Cr$_4$TaZr in F-43m; DFT (r2SCAN); lightness (L*) 85; a* coordinate in CIELAB color space -3; CIE b* 3; CIE 1976 a,b chroma 4
Ti3SiN in Cmcm; DFT (r2SCAN); lightness (L*) 75; a* coordinate in CIELAB color space 3; CIE b* 3; CIE 1976 a,b chroma 4
As$_2$HfPd in P4/nmm; DFT (r2SCAN); lightness (L*) 79; a* coordinate in CIELAB color space 4; CIE b* 2; CIE 1976 a,b chroma 5
LaNi$_9$Si$_4$ in I4/mcm; DFT (r2SCAN); lightness (L*) 76; a* coordinate in CIELAB color space -1; CIE b* 5; CIE 1976 a,b chroma 5
Ir$_2$La$_4$Rh in C2/m; DFT (r2SCAN); lightness (L*) 72; a* coordinate in CIELAB color space 1; CIE b* 0.00; CIE 1976 a,b chroma 1
Y6BSe3S2 in C2/m; DFT (r2SCAN); lightness (L*) 57; a* coordinate in CIELAB color space 8; CIE b* 10; CIE 1976 a,b chroma 13
AlHfPdZn in F-43m; DFT (r2SCAN); lightness (L*) 73; a* coordinate in CIELAB color space 6; CIE b* 8; CIE 1976 a,b chroma 10
ScZr$_2$ in C2/m; DFT (r2SCAN); lightness (L*) 82; a* coordinate in CIELAB color space 0.00; CIE b* 0.00; CIE 1976 a,b chroma 0.00
AgAuBa$_2$ in P2$_1$/m; DFT (r2SCAN); lightness (L*) 78; a* coordinate in CIELAB color space -2; CIE b* 20; CIE 1976 a,b chroma 20
BaYPd4In2 in P-6m2; DFT (r2SCAN); lightness (L*) 73; a* coordinate in CIELAB color space 7; CIE b* 8; CIE 1976 a,b chroma 11
Tm3Sb in P42/n; r2SCAN+rVV10; lightness (L*) 72; a* coordinate in CIELAB color space 2; CIE b* 8; CIE 1976 a,b chroma 8
S$_5$Y$_6$ in C2/m; DFT (r2SCAN); lightness (L*) 84; a* coordinate in CIELAB color space 0.00; CIE b* 14; CIE 1976 a,b chroma 14